Computed values

Calculations on AgCdI3 (C2/m) with HSE06 hybrid DFT yield a computed bandgap energy of 2.78 eV.

Calculations on Hf₂ZrVN₄ (Pmmm) with MACE-MPA-0 (machine-learned potential) yield a modulus of rigidity (Hill average) of 119.0 GPa, a polycrystalline Young's modulus (Hill) of 308.1 GPa, a Voigt-Reuss-Hill Poisson ratio ν_VRH of 0.295, a polycrystalline longitudinal sound velocity of 6.312 km/s, a transverse acoustic velocity vT in polycrystalline form of 3.405 km/s and a ΘD (elastic) of 505.4 K.

Calculations on Ti₃WO₈ (P2/m) with r2SCAN+U yield an E_compound − E_competing phases of 11 meV/atom.

Calculations on Ce₃Pr₂NdN₆ (C2/m) with r2SCAN meta-GGA yield a density of states at the Fermi energy of 0.52 per eV per atom.